With DFT (PBEsol), we obtain for HgCdSTe (space group Cm, no. 8) an enthalpy of formation of -0.31 eV/atom.

Calculations on the AuCu/ZnO(0001) contact with r2SCAN with HSE06 band edges (remark: this method failed its lab check) yield a barrier height Φ_Bn of 0.39 eV and a barrier height Φ_Bp of 2.11 eV.

Calculations on Mo on Hf's site in 1T-HfS2 (space group P-3m1) (in the growth that favours it most) with r2SCAN+rVV10 with HSE06 band edges (remark: further charges may be stable) yield a defect formation energy at mid-gap of 1.67 eV.

With HSE06+SOC, we obtain for Cu₂Sr₂S₃ (space group C2/m, no. 12) an undoped thermopower S at 900 K with relaxation time inversely proportional to the DOS of -830 uV/K.

With DFT (r2SCAN), we obtain for SrVO₆P (space group P2₁/c, no. 14) a G-modulus of 38.5 GPa, an elastic modulus of 100 GPa, a Poisson's ratio of 0.30, a density of 3.86 g/cc, an inverse volume compressibility of 79.1 GPa and a universal elastic anisotropy index of 0.66.

Calculations on AlBiO2 (space group C2/m) with hybrid DFT (HSE06) yield a DOS within ~0.4 eV of E_F of 0.111 states/eV per atom.

With DFT (r2SCAN), we obtain for B3N2P (space group C222) an average electron effective mass of 0.36 m₀.

With r2SCAN+rVV10, we obtain for amorphous Zn₀.₄₆In₀.₃₁Zr₀.₂₃O₁.₃₈₅ (remark: a learned potential made the glass; this method failed its lab check; its conductivities tend to be low) a 100 K thermal conductivity by the Allen-Feldman (AF) method of 0.478 W m⁻¹ K⁻¹, a 150 K thermal conductivity by the Allen-Feldman (AF) method of 0.637 W m⁻¹ K⁻¹, a 200 K thermal conductivity by the Allen-Feldman (AF) method of 0.746 W m⁻¹ K⁻¹, a 250 K thermal conductivity by the Allen-Feldman (AF) method of 0.820 W m⁻¹ K⁻¹, a 400 K thermal conductivity by the Allen-Feldman (AF) method of 0.932 W m⁻¹ K⁻¹ and a 500 K thermal conductivity by the Allen-Feldman (AF) method of 0.964 W m⁻¹ K⁻¹.

With DFT (r2SCAN), we obtain for OsLa₂KO₆ (space group P2₁/c, no. 14) an abs(m_spin) on Os (SOC) of 1.34 μB.

With DFT (r2SCAN), we obtain for BeRbSb (space group P6₃/mmc, no. 194) a V/N of 32.0 Å³/atom.

With DFT (r2SCAN), we obtain for Ag₅Ca₂ (space group Ibam, no. 72) a L* of 90, a CIELAB a* (+ red, − green) of -1, a b* of 9 and a chroma in the CIE L*a*b* colour space of 9.

Calculations on CeCs₂I₄Cl₂ (space group C2/m, no. 12) with hybrid DFT (HSE06) yield a theoretical bandgap energy of 1.86 eV.